Computed values

- EuRhGe3 in No. 107: rSCAN unit-cell volume 195.1 Å³, number of atoms in the cell 10, volume per atom 19.51 Å³
- MgNi in P4/mmm: r²SCAN-L volume of the conventional unit cell 27.42 Å³, number of formula units Z 1
- Rb4Tl3In3 in No. 44: r²SCAN+rVV10 unit cell volume (Z = 2) 747.4 Å³
- Cu2Al in No. 65: PBEsol unit cell volume 147.4 Å³, number of formula units Z 4, volume per atom 12.28 Å³
- BeCdSeTe in No. 156: MACE-MPA-0 (machine-learned potential) unit-cell volume 104.8 Å³, number of formula units Z 1, volume per atom 26.19 Å³
- Ti2NbMoS8 in No. 12: MACE-MPA-0 (machine-learned potential) unit-cell volume 462.7 Å³, number of atoms in the cell 24
- LuAgO2 in No. 194: SevenNet-l3i5 (machine-learned potential) unit cell volume 126.7 Å³, number of formula units Z 2
- Ca2CdHgGe2 in No. 115: SG4 unit cell volume 139.0 Å³, number of formula units Z 1
- Ta3In in Pm-3n: r²SCAN conventional cell volume 148.8 Å³, number of formula units Z 2
- CaPd3B in Cmcm: r²SCAN volume of the unit cell 312.6 Å³, number of formula units Z 4
- ScHfZr3 in No. 8: HSE06 unit cell volume (10 atoms) 234.5 Å³
- K6FeS4 in P63mc: r²SCAN+rVV10 volume of the conventional unit cell 622.4 Å³, number of atoms in the cell 22, volume per atom 28.29 Å³
- GaInSb2Te6 in No. 44: HSE06 cell volume 600.8 Å³, number of formula units Z 2
- VMnP in No. 62: r²SCAN volume of the conventional unit cell (Z = 4) 143.4 Å³
- Ga5Al3S8 in No. 156: PET-OMat-S+D3(BJ) (machine-learned potential) cell volume V 340.7 Å³, number of formula units Z 1
- CsLa2CuSeS3 in No. 63: r²SCAN+rVV10 unit cell volume (Z = 4) 882.9 Å³, volume per atom 27.59 Å³
- Sc8TeS3 in I4mm: PBEsol conventional cell volume 505.3 Å³, number of formula units Z 2, volume per atom 21.05 Å³
- Ta2IrPtCu2Al2 in No. 115: PET-MAD-S 1.6 (machine-learned potential) unit-cell volume 118.8 Å³, number of atoms in the cell 8
- Hf4Se7Te in P3m1: HSE06+D3(BJ) volume of the conventional unit cell 290.8 Å³, number of formula units Z 1
- ordered Cd0.5Hg0.5S in No. 115: LDA cell volume V 98.31 Å³, number of atoms in the cell 4
- SiSn in No. 8: PET-OMat-S (machine-learned potential) volume of the conventional unit cell 330.4 Å³, number of formula units Z 6, volume per atom 27.54 Å³
- Pd5TlSe in No. 123: MACE-MPA-0 (machine-learned potential) unit cell volume (Z = 1) 121.8 Å³, volume per atom 17.40 Å³
- Ti3Mo2Cu in P4/mmm: r²SCAN+SOC volume of the unit cell (Z = 1) 91.94 Å³
- Mg6Al2ScGaO12 in No. 6: MACE-MPA-0 (machine-learned potential) volume of the conventional unit cell 254.7 Å³, number of formula units Z 1, volume per atom 11.58 Å³
- BaSbAs in No. 11: PET-MAD-S 1.6 (machine-learned potential) volume of the conventional unit cell 196.2 Å³, number of formula units Z 2
- Ta2Ti2GeSi in No. 99: PET-OMat-S (machine-learned potential) cell volume V 96.21 Å³, number of formula units Z 1
- CsK2I3 in No. 164: LDA unit cell volume (Z = 1) 254.8 Å³, volume per atom 42.47 Å³
- bcc elemental tantalum: EAM (force field) unit cell volume (2 atoms) 36.07 Å³
- palladium monohydride in No. 225: vdW-DF2 volume of the conventional unit cell 78.16 Å³, number of formula units Z 4, volume per atom 9.770 Å³
- Ti2AlC MAX phase: r²SCAN conventional cell volume 110.9 Å³, number of atoms in the cell 8
- chalcopyrite AgGaSe2 in I-42d: SevenNet-l3i5 (machine-learned potential) unit-cell volume (16 atoms) 413.8 Å³
- MgHg2SSe2 in Cmc21: HISS volume of the conventional unit cell 639.2 Å³, number of formula units Z 4